Simulation summary

## CdZnS2 in Pna21
r²SCAN + spin-orbit coupling results
valence-band spin-orbit splitting Δ_SO: 0.050 eV
spin splitting ΔE_VB: 0.00 meV
conduction-band spin splitting: 0.00 meV

## CoMoNb2 in P4/mmm, tetragonal
DFT-r2SCAN results
formation energy per atom: -0.1 eV/atom

## monoclinic O2Zr in P21/c, monoclinic, Y_{Zr}–V_{O} center
DFT-HSE06 results
association energy (Y_{Zr}^- + V_{O}^2+ → (Y_{Zr}-V_{O})^+, positive if bound): 0.63 eV
association energy (Y_{Zr}^- + V_{O}^+ → (Y_{Zr}-V_{O})^0, positive if bound): 0.42 eV
association energy (Y_{Zr}^- + V_{O}^0 → (Y_{Zr}-V_{O})^-, positive if bound): -0.03 eV

## amorphous Si58Mg22Ta20 oxynitride with 23% N
a learned potential results
mass density ρ_m: 3.861 g/cm³
number density n: 74.286 atoms/nm³
mean cation coordination number: 4.389

## Ag3CsHo2Te5 in Cmcm, orthorhombic, for T = 300 K
r²SCAN+rVV10 results
median phonon MFP for thermal transport: 29 nm
median group speed of heat-conducting phonon modes: 1.4 km s⁻¹
thermal-conductivity-weighted median phonon lifetime: 16 ps

## AuLaZn in P-6m2, hexagonal
DFT-r2SCAN results
plasma energy ħω_p: 4.65 eV
RMS Fermi velocity: 4.88 ×10⁵ m/s
resistivity–mean free path product (ρλ): 13.0 ×10⁻¹⁶ Ω m²
minimum plasma energy ħω_p: 3.94 eV
largest principal value of ω_p: 4.97 eV
ρ × λ (best axis): 12.0 ×10⁻¹⁶ Ω m²

## AgCuSnTe4Zn in I-4, tetragonal, point defect H_{i}, under the most favorable growth conditions for the defect
r²SCAN+rVV10 with HSE06 band edges results
defect formation energy at the valence band maximum (q = +1): 1.42 eV
defect formation energy at the valence band maximum (q = 0): 1.84 eV
defect formation energy at the valence band maximum (q = -1): 2.61 eV

## AuCo4Sc in F-43m, cubic
DFT-r2SCAN results
lowest zone-center optical phonon frequency (negative if imaginary): 103.6 1/cm